Calculated properties

Formula  Space group  Method  Remark  Result
Ra2CuV2F12  P1, #1  r2SCAN+U  -  total magnetic moment 0.00 μB per formula unit
VRuGe  F-43m, #216  DFT-PBEsol  the magnetic order is undecided  total spin moment per formula unit 0.32 μB
NaAg2BiCl6  C2/m, #12  r2SCAN+rVV10  -  total magnetic moment 0.00 μB per formula unit
Ti6Ru5As6  Amm2, #38  r2SCAN+rVV10  -  total magnetization per formula unit 0.00 μB
TaTc4P2  P42/mnm  DFT-r2SCAN  -  total spin moment 0.00 μB/formula unit
Ti5Mn4In  P4/mmm  DFT-r2SCAN  the magnetic order is undecided  net moment per formula unit 2.11 μB
SmOI  P4/nmm, #129  r2SCAN+rVV10  4f moments left out  magnetic moment 0.00 μB per formula unit
LuSc3Ti2Co6  Cm, #8  DFT-PBEsol  another spin order may be lower  magnetic moment per formula unit 2.04 μB
La2RuIr  I4/mmm  r2SCAN+rVV10  -  net moment per formula unit 0.00 μB
SrRuB  P4/nmm, #129  r2SCAN+rVV10  -  total magnetic moment 0.00 μB per formula unit
MgNi3Si7  R-3c, #167  DFT-PBEsol  -  magnetic moment 0.00 μB/formula unit
CdSnBi2  P-4m2, #115  r2SCAN+rVV10  -  total magnetization per formula unit 0.00 μB
Cr2TaZrC4  P2/m, #10  r2SCAN+rVV10  not the ground state  net magnetic moment 4.37 μB/formula unit
Sc3TaS7  R-3, #148  DFT-r2SCAN  -  net moment per formula unit 0.00 μB
ScSe  P63/mmc, #194  DFT-r2SCAN  -  total spin moment 0.00 μB per formula unit
Cu2MnSnSe4  Fmm2  DFT-PBE  another spin order may be lower  net magnetic moment 4.81 μB/formula unit
Sn2WO5  C2/m, #12  r2SCAN+rVV10  -  magnetic moment 0.00 μB per formula unit
Cu16Zn6Si7  Fm-3m  DFT-r2SCAN  -  total spin moment 0.00 μB per formula unit
Ca2RuAsO6  C2/m, #12  DFT-PBEsol  another spin order may be lower  total magnetic moment per formula unit 0.95 μB
Zr2TiZn  Fm-3m, #225  DFT-PBE  -  magnetic moment 0.00 μB per formula unit
Y3InS6  Cmc21, #36  r2SCAN+rVV10  -  net magnetic moment 0.00 μB/formula unit
alpha-ThSi2-type LaGe2  I41/amd, #141  DFT-r2SCAN  -  net moment 0.00 μB/formula unit
elpasolite Cs2NaUCl6  -  r2SCAN+U  -  magnetic moment 3.0 μB/formula unit
AlGe5  Cmmm, #65  DFT-r2SCAN  -  net moment per formula unit 0.00 μB
elpasolite K2NaCuF6  -  LDA+U  not the ground state  total magnetic moment per formula unit 2.0 μB
Ba3LaAl2O8  P2/c, #13  DFT-r2SCAN  -  magnetic moment 0.00 μB/formula unit
Na4VNi3O8  R-3m, #166  PBE+U  another spin order may be lower  magnetic moment 5.01 μB per formula unit
La3GdO4Cl4  Pmm2, #25  DFT-r2SCAN  the magnetic order is undecided  magnetic moment 0.00 μB/formula unit
La2Y8HgN10  I4/mmm, #139  DFT-r2SCAN  -  magnetic moment 0.00 μB/formula unit
LaCoO3  C2/c, #15  r2SCAN+U  -  total magnetization per formula unit 0.00 μB
Na2LiGdBr6  R3, #146  r2SCAN+rVV10  -  net moment per formula unit 7.0 μB
LaMn2Ge2  I4/mmm, #139  DFT-r2SCAN  -  total magnetization 0.00 μB per formula unit